With r2SCAN with HSE06 band edges, we obtain for N substituting for O (N_{O}) in alpha-strontium metasilicate (C2/c) (site 8f at 0.11 0.31 0.75) (remark: further charges may be stable) a zero-phonon line for electron capture in charge state 0 of 3.95 eV, a Franck–Condon relaxation energy on electron trapping by the 0 charge state of 1.29 eV, an average vibrational quantum for electron capture by a centre of charge 0 of 78 meV, a HR factor S, lower limit (e⁻ capture, charge state 0) of 16.5 and a luminescence band maximum for radiative capture of an electron by the defect with charge 0 of 2.66 eV.